trigonal Mn1 Sb2 Si1 in #156 by DFT-LDA (remark: another spin order may be lower) → net magnetic moment 3.68 μB per formula unit
monoclinic Cl36 Mn1 Na18 V5 in #3 by HSE06 hybrid DFT (remark: the magnetic order is undecided) → magnetic moment per formula unit 14.00 μB
CrGaS2I2 in Pmm2 by rev-vdW-DF2 (remark: another spin order may be lower) → magnetic moment 3.0 μB per formula unit
rhombohedral Li1 N2 W1 in #160 by r2SCAN meta-GGA (remark: the magnetic order is undecided) → magnetic moment 0.49 μB per formula unit
stannite Cu$_{2}$MnSnS$_{4}$ in #121 by PBE+U (remark: other calculations of this phase find no net moment) → total magnetic moment per formula unit 4.99 μB
orthorhombic In1 Mg2 N4 P1 in #31 by r²SCANh → magnetic moment 0.00 μB/formula unit
rock-salt CrN in Fm-3m by DFT (PBE) (remark: not the ground state) → total spin moment 2.44 μB per formula unit
orthorhombic Cd1 Na2 O2 in #30 by r2SCAN meta-GGA → magnetic moment per formula unit 0.00 μB